First-principles data

1. Cd5Se3Te2 (space group Imm2): PET-OMat-S+D3(BJ) (machine-learned potential) cell volume V 618.9 Å³, number of atoms in the cell 20
2. TiMoAl (space group P63/mmc): LDA cell volume 89.32 Å³, number of atoms in the cell 6, volume per atom 14.89 Å³
3. IrPt4NiSi4 (space group Pm): PBEsol unit-cell volume 141.5 Å³, number of atoms in the cell 10, volume per atom 14.15 Å³
4. Y3Mg2H4 (space group I4/mmm): r²SCAN volume of the unit cell 299.2 Å³, number of atoms in the cell 18
5. HfZrTi6N8 (space group Fmmm): PET-OMat-S (machine-learned potential) unit cell volume 657.6 Å³, number of formula units Z 4
6. Ba3La3YO9 (space group R3): PBEsol cell volume V (hexagonal axes) 896.2 Å³, number of atoms in the cell 48, volume per atom 18.67 Å³
7. MgAl2S4 (space group Fd-3m): PBEsol unit cell volume (Z = 8) 1047 Å³
8. Ti3MoAl8 (space group Imm2): PBEsol cell volume V 368.6 Å³, number of formula units Z 2
9. Ag2TiTe3 (space group C2/m): r²SCAN+rVV10 conventional cell volume 627.8 Å³, number of atoms in the cell 24
10. HfSi3C4 (space group P-4m2): r²SCAN unit cell volume 93.17 Å³, number of formula units Z 1, volume per atom 11.65 Å³
11. W2NiCuAl4 (space group Pmmm): PET-OMat-S (machine-learned potential) conventional cell volume 112.6 Å³, number of formula units Z 1
12. HfZrSe4 (space group R-3m): PBEsol unit cell volume (hexagonal axes) 379.4 Å³, number of formula units Z 3, volume per atom 21.08 Å³
13. Sr2ScNbO6 (space group P4/mmm): SevenNet-0 (machine-learned potential) unit cell volume (10 atoms) 137.8 Å³
14. YPd5Sn (space group P4/mmm): PET-OMAD-S (machine-learned potential) unit cell volume 123.1 Å³, number of atoms in the cell 7, volume per atom 17.58 Å³
15. TiV2C3 (space group P63/mmc): r²SCAN cell volume V 112.8 Å³, number of formula units Z 2, volume per atom 9.400 Å³
16. VSn2S4Se2 (space group P-3m1): r²SCAN+D3(BJ) unit cell volume 199.8 Å³, number of formula units Z 1